Calculated properties

* kesterite silver zinc tin sulfide, 119Sn nuclear gamma resonance (NGR) spectrum: r²SCAN isomer shift against CaSnO3 or SnO2 (Sn) 1.43 mm/s, quadrupole splitting (Sn) 0.06 mm/s, field gradient Vzz (Sn) -0.67 ×10²¹ V/m², field gradient's asymmetry (Sn) 0.00